Computed values

BaSr3Cu8(BO3)8 (P222) by r2SCAN -> splitting between the top valence band and the next same-spin band 0.00 eV
Ba3VS5 (Pnma) by r2SCAN+rVV10 -> splitting between the top valence band and the next same-spin band 0.05 eV